First-principles data

Calculations on tetragonal Sr₂InSn (P4/mmm) with r²SCAN yield an absorption of a small sphere in water (400 to 700 nm) of 31 μm²/μm³ and an absorption of a small sphere in water (700 to 1350 nm) of 5.8 μm²/μm³.
Calculations on orthorhombic Cs₃KPb₄ (Cmcm) with r²SCAN yield a mean Bader charge (Cs) of 0.69 e, a mean Bader charge (K) of 0.71 e and a mean Bader charge (Pb) of -0.69 e.
With HSE06, we obtain for orthorhombic Ni₂PdO₄ (Cmmm) a calculated least direct gap of 3.32 eV.
Calculations on tetragonal VAs (I4₁md) with r²SCAN yield a field gradient Vzz (V) of 1.62 ×10²¹ V/m², a field gradient's asymmetry (V) of 0.02, a quadrupole coupling size (V) of 2.04 MHz, a highest NQR line (V) of 0.436 MHz, a field gradient Vzz (As) of 3.61 ×10²¹ V/m² and a field gradient's asymmetry (As) of 0.55.